Ba₄BiSbO (I4mm, tetragonal) was studied in HSE06 + spin-orbit coupling, where its n_i(600 K) equals 1.7e+16 per cm³ and its n_i(900 K) equals 3.5e+17 per cm³.

Cd₂OS (I4̄2d, tetragonal) was studied in HSE06 + spin-orbit coupling, where its n_i(900 K) equals 1.2e+16 per cm³.

beta-zinc diphosphide (P2₁/c, monoclinic) was studied in HSE06 + spin-orbit coupling, where its n_i(900 K) equals 1.3e+16 per cm³.

Within r2SCAN + spin-orbit coupling, magnesium tetraphosphide (P2₁/c, monoclinic) (remark: The undoped crystal's own electrons and holes change the coefficient by 10 μV/K or more up to 10¹⁹ per cm³ at 900 K, and the second set's often at heavier doping and lower temperature too. Those values hang on the gap, and on giving electrons and holes the same relaxation time. r2SCAN usually makes a gap too narrow. HSE06 gives these bands a gap of 1.20 eV) is found to have a n_i(600 K) of 3.4e+16 per cm³ and a n_i(900 K) of 9.4e+17 per cm³.

TiFe4Si3 (P4/mmm) was studied in HSE06 + spin-orbit coupling, where its n_i(600 K) equals 6e+15 per cm³ and its n_i(900 K) equals 5e+17 per cm³.

Within r2SCAN + spin-orbit coupling, potassium phosphide (K₄P₃) (Cmcm, orthorhombic) (remark: The undoped crystal's own electrons and holes change the coefficient by 10 μV/K or more up to 10²¹ per cm³ at 300 K, up to 10²¹ at 600 K and up to 10²¹ at 900 K, and the second set's often at heavier doping and lower temperature too. Those values, of which some even have their sign reversed, hang on the overlap, and on giving electrons and holes the same relaxation time. r2SCAN can close a real gap. HSE06 gives these bands no gap) is found to have a n_i(300 K) of 2.1e+21 per cm³, a n_i(600 K) of 2.1e+21 per cm³ and a n_i(900 K) of 2.1e+21 per cm³.

Within HSE06 + spin-orbit coupling, ditin trisulfide (P2₁/m, monoclinic) is found to have a n_i(600 K) of 6.3e+15 per cm³ and a n_i(900 K) of 3.3e+17 per cm³.

ordered Cd₀.₇₅Zn₀.₂₅Se (P4̄3m, cubic) was studied in HSE06 + spin-orbit coupling, where its n_i(900 K) equals 1.4e+15 per cm³.

Within HSE06 + spin-orbit coupling, Zr₂TiNi₂Pd₂As₄ (Pm, monoclinic) is found to have a n_i(300 K) of 1.9e+20 per cm³, a n_i(600 K) of 2.6e+20 per cm³ and a n_i(900 K) of 3.8e+20 per cm³.

Within r2SCAN + spin-orbit coupling, tungsten sulfide selenide (P3̄m1, trigonal) (remark: The undoped crystal's own electrons and holes change the coefficient by 10 μV/K or more up to 10¹⁸ per cm³ at 600 K and up to 10¹⁹ at 900 K, and the second set's often at heavier doping and lower temperature too. Those values hang on the gap, and on giving electrons and holes the same relaxation time. r2SCAN usually makes a gap too narrow. HSE06 gives these bands a gap of 0.96 eV) is found to have a n_i(600 K) of 8.1e+16 per cm³ and a n_i(900 K) of 1.5e+18 per cm³.

Zn₂SnSiAs₄ (I4̄2m, tetragonal) was studied in HSE06 + spin-orbit coupling, where its n_i(600 K) equals 2.1e+16 per cm³ and its n_i(900 K) equals 4.5e+17 per cm³.

Within HSE06 + spin-orbit coupling, Ba₃Sn₂ intermetallic (P4₃2₁2, tetragonal) is found to have a n_i(600 K) of 4.1e+17 per cm³ and a n_i(900 K) of 8.3e+18 per cm³.